Computed values

r²SCAN predicts that YRhPtAu (Pmmm) has a mean Bader basin volume (Y) of 12.6 Å³, a mean Bader basin volume (Rh) of 17.7 Å³, a mean Bader basin volume (Pt) of 20.1 Å³ and a mean Bader basin volume (Au) of 19.4 Å³.

r²SCAN gives triclinic KSnO₂ (P1̄) a mean Bader basin volume (K) of 19.6 Å³, a mean Bader basin volume (Sn) of 18.8 Å³ and a mean Bader basin volume (O) of 15.9 Å³.

r²SCAN gives tetragonal CaY₂Pd₂ (P4/mbm) a mean Bader basin volume (Ca) of 17.1 Å³, a mean Bader basin volume (Y) of 18.7 Å³ and a mean Bader basin volume (Pd) of 33.7 Å³.

r²SCAN predicts that BaCaGa2 (Pnma) has a mean Bader basin volume (Ba) of 33.7 Å³, a mean Bader basin volume (Ca) of 17.3 Å³ and a mean Bader basin volume (Ga) of 38.7 Å³.